Pd-In-Sn compound PdInSn in Fmmm, No. 69 / DFT-r2SCAN / mean Bader charge (Pd): -0.69 e / mean Bader charge (In): 0.37 e / mean Bader charge (Sn): 0.32 e